Compound	Space group	System	Functional	Remark	Result
C$_8$H$_6$N$_2$O	P2$_1$/c	-	r²SCAN+rVV10	-	field gradient Vzz (O) -13.0 ×10²¹ V/m²; field gradient's asymmetry (O) 0.62; quadrupole coupling size (O) 8.06 MHz; highest NQR line (O) 2.27 MHz
Cr2MnIrN	Pmm2	-	r²SCAN	-	plasma frequency 2.96 eV; rms Fermi velocity 2.28 ×10⁵ m/s; resistivity times mean free path 15.1 ×10⁻¹⁶ Ω m²; lowest plasma frequency 1.92 eV; highest plasma frequency 3.79 eV; resistivity times mean free path along best axis 9.89 ×10⁻¹⁶ Ω m²
ordered Na$_{0.5}$Rb$_{0.5}$BiS$_2$	C2	-	AM05	-	volume 29 Å³/atom
HgGeSe	C2/m	-	TM	doubtful: it includes the strain energy of another functional's geometry	formation energy 0.0 eV/atom
NZP-type BaZr$_4$(PO$_4$)$_6$	-	point defect Zr$_{\mathrm{Ba}}$	r²SCAN with HSE06 band edges	further charges may be stable	transition level above valence band (+2/+1) 3.64 eV; transition level below conduction band (+2/+1) 2.79 eV; transition level above valence band (+1/0) 4.36 eV; transition level below conduction band (+1/0) 2.07 eV; transition level above valence band (0/-1) 5.81 eV; transition level below conduction band (0/-1) 0.62 eV
C$_4$H$_7$NO$_2$S	P2$_1$2$_1$2$_1$	-	r²SCAN+rVV10	-	energy above hull 159 meV/atom; cohesive energy 4.43 eV/atom; density 1.67 g/cm³
AgTa$_3$O$_8$	Ibam	-	r²SCAN	-	calculated band gap 2.5 eV
Rh$_3$Bi$_2$Te$_2$	P2$_1$/c	-	r²SCAN	-	states at the Fermi level per eV per atom of its element (Rh 4d) 0.93; states at the Fermi level per eV per atom of its element (Bi 6s) 0.076; states at the Fermi level per eV per atom of its element (Bi 6p) 0.48; states at the Fermi level per eV per atom of its element (Te 5s) 0.064; states at the Fermi level per eV per atom of its element (Te 5p) 0.56
Y$_2$MnCrO$_6$	P2$_1$/c	-	r²SCAN	-	bulk modulus 194 GPa
ordered CaIn$_{4.5}$Ga$_{0.5}$	P4/mmm	-	r²SCAN	-	electrons per atom (filled shells, Ga 4p) 1.7; band centre from the Fermi level (filled shells, Ga 4p) -3.73 eV
MgHg$_2$S$_3$	Cmc2$_1$	at 300 kelvin	r²SCAN+rVV10	-	cubic forces at classical thermal displacements percent of harmonic 27; four phonon percent of heat carrying phonons scattering 40; tunnelling percent of conductivity 21
Ga2Ti7O6	C2/m	at 300 K	r²SCAN	-	frequency below which heat is carried (50%) 89 cm-1; frequency below which heat is carried (90%) 219 cm-1
ordered KLiS$_{0.5}$Se$_{0.5}$	P4mm	-	mTASK	doubtful	hole mass (harmonic mean over directions) 1.428 m_e
Ca$_4$AuGe$_3$	Pmm2	-	r²SCAN	-	reflectance (450 nm) 43 %; reflectance (550 nm) 44 %; reflectance (633 nm) 43 %; reflectance (650 nm) 42 %
YScGe$_2$O$_7$	C2	-	r²SCAN	-	electron Frohlich coupling 2.04; electron polaron binding 141 meV; electron polaron mass 0.73 m_e; hole Frohlich coupling 5.03; hole polaron binding 368 meV; mean longitudinal polar phonon 67 meV
Rb$_2$MgSnTe$_4$	I$\bar{4}$2m	point defect v$_{\mathrm{Sn}}^{0}$, Sn-rich conditions	r²SCAN+rVV10	-	formation energy 2.9 eV